{"compound": "LiNiSnO4", "space_group": "Imma", "method": "DFT (r2SCAN)", "magnetic moment per formula unit [μB]": 1.00}
{"compound": "OsThMnLaO₇", "space_group": "Imm2", "method": "r²SCAN+U", "magnetic moment per formula unit [μB]": 0.00}
{"compound": "RuAu3", "space_group": "P-6m2", "method": "HISS", "remark": "another spin order may be lower", "magnetic moment per formula unit [μB]": 2.35}
{"compound": "Ni₃CoAs₂", "space_group": "Ibam", "method": "DFT (r2SCAN)", "magnetic moment per formula unit [μB]": 0.00}
{"compound": "SrAlO2F", "space_group": "Pna21", "method": "DFT (r2SCAN)", "magnetic moment per formula unit [μB]": 0.00}
{"compound": "B2 CsBr", "method": "HSEsol", "magnetic moment per formula unit [μB]": 0.00}
{"compound": "Rh₂CoFe₅", "space_group": "P4₂/mmc", "method": "vdW-DF2", "remark": "another spin order may be lower", "magnetic moment per formula unit [μB]": 17.24}
{"compound": "Na₂H", "space_group": "Ibam", "method": "r²SCAN+rVV10", "magnetic moment per formula unit [μB]": 0.00}
{"compound": "TaZr₂GaO₈", "space_group": "P1̄", "method": "DFT (r2SCAN)", "magnetic moment per formula unit [μB]": 0.00}
{"compound": "Fe₄YbGe₂", "space_group": "P4₂/mnm", "method": "DFT (r2SCAN)", "magnetic moment per formula unit [μB]": 10.21}
{"compound": "Cs₈As₂Se₉", "space_group": "P1̄", "method": "HSE06+D3", "magnetic moment per formula unit [μB]": 0.00}